DFT results

According to PBEsol, Pt3Cu in P-6m2 (on the lattice of Ru3Cu) has a phonon-limited resistivity at 300 K of 9.0 μΩ cm.